Calculated properties

- Ti5CoSb2 (space group I4/mcm), 121Sb Mössbauer spectrum: r2SCAN antimony isomer shift referenced to InSb 2.10 mm/s, quadrupolar coupling constant at the Sb nucleus -6.14 mm/s, electric field gradient V<sub>zz</sub> at Sb 14.0 ×10²¹ V/m², Sb-site field-gradient asymmetry parameter 0.81
- orthorhombic gold antimonide Au<sub>2</sub>Sb (space group Cmcm), 121Sb Mössbauer spectrum: r2SCAN antimony isomer shift referenced to InSb -3.00 mm/s, quadrupolar coupling constant at the Sb nucleus 4.38 mm/s, electric field gradient V<sub>zz</sub> at Sb -10.0 ×10²¹ V/m², Sb-site field-gradient asymmetry parameter 0.03
- ZrPd5Sb (space group P4/mmm), 121Sb Mössbauer spectrum: r2SCAN antimony isomer shift referenced to InSb 1.13 mm/s, quadrupolar coupling constant at the Sb nucleus -1.24 mm/s, electric field gradient V<sub>zz</sub> at Sb 2.82 ×10²¹ V/m², Sb-site field-gradient asymmetry parameter 0.00
- hexagonal francium sodium antimonide Fr<sub>2</sub>NaSb (space group P6<sub>3</sub>/mmc), 121Sb Mössbauer spectrum: r2SCAN+rVV10 antimony isomer shift referenced to InSb 0.70 mm/s, quadrupolar coupling constant at the Sb nucleus 0.19 mm/s, electric field gradient V<sub>zz</sub> at Sb -0.43 ×10²¹ V/m², Sb-site field-gradient asymmetry parameter 0.00
- HfRuSb (space group F-43m), 121Sb Mössbauer spectrum: r2SCAN antimony isomer shift referenced to InSb 2.60 mm/s, quadrupolar coupling constant at the Sb nucleus 0.00 mm/s